r2SCAN meta-GGA gives phosphorus dissolved at low concentration in vanadium aluminium carbide MAX phase a heat of solution of P on C's site of 0.53 eV, a heat of solution of P on C's site at saturation of 2.57 eV and a change of volume by one atom of P on C's site of 9.9 Å³.